DFT results

Q: What does DFT-r2SCAN give for Zr4Co3 (C2/m)?
A: The energy above the convex hull is 173 meV per atom, the atomisation energy per atom is 5.38 eV atom⁻¹, the electronic density of states at the Fermi level N(EF) is 0.70 per eV per atom, the bare electronic specific heat coefficient γ is 11.62 mJ/(mol K²) and the density is 7.11 g cm⁻³.

Q: What does r2SCAN+rVV10 give for Sc₂Te₄Zn (Fd3̄m)?
A: The energy above the convex hull is 17 meV per atom, the atomisation energy per atom is 4.04 eV atom⁻¹, the electronic density of states at the Fermi level N(EF) is 0.03 per eV per atom, the bare electronic specific heat coefficient γ is 0.56 mJ/(mol K²), the density is 5.34 g cm⁻³ and the E_form (SOC) is -1.157 eV atom⁻¹.

Task: estimate the DFT-r2SCAN result for ordered CaIn₀.₅Ga₀.₅ (P4/mmm).
Answer: energy above the convex hull 49 meV per atom, atomisation energy per atom 2.86 eV atom⁻¹, electronic density of states at the Fermi level N(EF) 0.45 per eV per atom, bare electronic specific heat coefficient γ 2.14 mJ/(mol K²) and density 4.16 g cm⁻³

Task: estimate the DFT-r2SCAN result for Mg5Pt6In (Immm).
Answer: energy above the convex hull 0.0 meV per atom, atomisation energy per atom 4.62 eV atom⁻¹, electronic density of states at the Fermi level N(EF) 0.19 per eV per atom, bare electronic specific heat coefficient γ 5.5 mJ/(mol K²), density 12.31 g cm⁻³ and E_form (SOC) -0.827 eV atom⁻¹

Q: What does DFT-r2SCAN give for Ca₃Pt₈Sb (R3m)?
A: The energy above the convex hull is 57 meV per atom, the atomisation energy per atom is 5.33 eV atom⁻¹, the electronic density of states at the Fermi level N(EF) is 0.52 per eV per atom, the bare electronic specific heat coefficient γ is 14.6 mJ/(mol K²), the density is 13.25 g cm⁻³ and the E_form (SOC) is -0.775 eV atom⁻¹.

Task: estimate the DFT-r2SCAN result for Cu₄Er₃Sn₄ (Immm) (remark: 4f levels left out).
Answer: energy above the convex hull 18 meV per atom, electronic density of states at the Fermi level N(EF) 0.19 per eV per atom, bare electronic specific heat coefficient γ 5.0 mJ/(mol K²), density 9.25 g cm⁻³ and E_form (SOC) -0.541 eV atom⁻¹

Q: What does DFT-r2SCAN give for Ca5Ag2Cd (I4/mcm)?
A: The energy above the convex hull is 0.0 meV per atom, the atomisation energy per atom is 2.44 eV atom⁻¹, the electronic density of states at the Fermi level N(EF) is 0.67 per eV per atom, the bare electronic specific heat coefficient γ is 12.64 mJ/(mol K²) and the density is 3.61 g cm⁻³.

Task: estimate the DFT-r2SCAN result for AuMgSb (F4̄3m).
Answer: energy above the convex hull 0.0 meV per atom, atomisation energy per atom 3.04 eV atom⁻¹, electronic density of states at the Fermi level N(EF) 0.13 per eV per atom, bare electronic specific heat coefficient γ 0.93 mJ/(mol K²), density 8.38 g cm⁻³ and E_form (SOC) -0.501 eV atom⁻¹